Calculated properties

With r2SCAN, we obtain for V3Fe3C (#227) a volume of 11 Å3/atom.